Simulation summary

| Formula | Space group | Case | Method | Lattice thermal conductivity [W/(m K)] | Isotopically pure lattice thermal conductivity [W/(m K)] | Lattice thermal conductivity in 100 nm grains [W/(m K)] | Lattice thermal diffusivity [mm²/s] | Isochoric heat capacity [MJ/(m³ K)] | Heat capacity weighted anharmonic linewidth percent of frequency |
|---|---|---|---|---|---|---|---|---|---|
| tetragonal CaLa$_2$Te$_4$ | I-42d | at T = 300 K | r2SCAN+rVV10 | 0.98 | 0.99 | 0.86 | 0.78 | 1.26 | 2.4 |